DFT results

| crystal | symmetry | functional | κC/(κP + κC) at T = 300 K (r2SCAN+U phonon BTE) [%] | r2SCAN+U BTE mode-averaged phonon linewidth normalized by frequency at 300 K [%] |
|---|---|---|---|---|
| Cu₂FeO₄ | Imma, no. 74 | Boltzmann equation in r²SCAN+U | 12.99 | 2.98 |
| mcbirneyite (copper(II) orthovanadate) | - | Boltzmann equation in r²SCAN+U | 15.01 | 3.93 |